First-principles data

At the rev-vdW-DF2 level, PbMgSe2 [P3m1] shows a unit cell volume (Z = 1) of 115.7 Å³.
At the SevenNet-l3i5 (machine-learned potential) level, Mg2Li3NiIn2 [P-4m2] shows a conventional cell volume of 139.7 Å³ and a number of atoms in the cell of 8.
According to r2SCAN, rock-salt YN [Fm-3m] has a conventional cell volume (8 atoms) of 117.4 Å³.
According to PBEsol, Rb2AgLiTe2 [P-4m2] has a volume of the unit cell (6 atoms) of 188.2 Å³.
At the LAK level, HfTaN2 [P-6m2] shows a unit cell volume (4 atoms) of 46.17 Å³ and a volume per atom of 11.54 Å³.
At the BLYP level, SiGe [Pmma] shows a unit-cell volume of 92.85 Å³, a number of formula units Z of 2 and a volume per atom of 23.21 Å³.
According to r2SCAN+D4, Sb2S [P-3m1] has a unit-cell volume of 248.8 Å³ and a number of formula units Z of 3.
According to PBEsol, Pd4Te [P-421c] has a volume of the unit cell of 166.6 Å³ and a number of formula units Z of 2.
At the PBEsol level, LaRuCoAs2 [I-4m2] shows a volume of the conventional unit cell (Z = 2) of 178.1 Å³.
At the r2SCAN level, Co3Ni2Cu8 [R-3m] shows a volume of the conventional unit cell (hexagonal axes, Z = 3) of 434.1 Å³.
At the PBEsol level, PbSn4SeTe4 [I4mm] shows a unit-cell volume of 613.2 Å³ and a number of formula units Z of 2.
According to r2SCAN, Pd4AuSn [C2/m] has a volume of the conventional unit cell (12 atoms) of 193.1 Å³.
According to PBEsol, CaPd2In7 [I4/mmm] has a unit cell volume of 452.6 Å³, a number of formula units Z of 2 and a volume per atom of 22.63 Å³.
At the LDA level, Nb3MoRu2 [P4/mmm] shows a unit cell volume of 92.34 Å³ and a number of atoms in the cell of 6.
According to r2SCAN, CeCoSi [Pnma] has a volume of the conventional unit cell of 202.1 Å³ and a number of formula units Z of 4.
At the SevenNet-0 (machine-learned potential) level, Cu3Mn3AsSb2 [P3m1] shows a volume of the unit cell (Z = 1) of 163.4 Å³ and a volume per atom of 18.15 Å³.